Simulation summary

a vertical CF/SbI<sub>3</sub> heterostructure of monolayers was studied in r2SCAN+rVV10, where its E<sub>bind</sub> equals 10.4 meV/Å^2 and its vertical distance between the layers equals 3.22 Å.